Calculated properties

Compound, Symmetry, Method, Energy of formation [eV per atom]
V3Ti3Ge5, C2/m, r2SCAN, -0.6